DFT results

At the vdW-DF-C09 level, RhCdF6 [R-3, #148] shows a net magnetic moment per f.u. of 1.00 μ_B. At the PW91 level, MnCdTe2 [Cm, #8] shows a magnetic moment of 0.00 μB per formula unit.